Calculated properties

At the PBE level, KLiTe2 (space group P63/mmc) shows a volume of the conventional unit cell (8 atoms) of 286.5 Å³ and a volume per atom of 35.81 Å³.

At the r²SCAN level, Tl<sub>2</sub>SnS<sub>3</sub> (space group C2/m) shows a conventional cell volume (24 atoms) of 678.0 Å³ and a volume per atom of 28.25 Å³.